Calculated properties

CoRhO4 (P2/m) by vdW-DF2 (remark: doubtful: the cell and its end members may not have kept one structure) -> formation energy referenced to the R-3m phases of CoO2 and RhO2 16.05 meV atom⁻¹